MgMnAu4 (space group P4/mmm) by r2SCAN meta-GGA → magnetic moment per formula unit 0.00 μB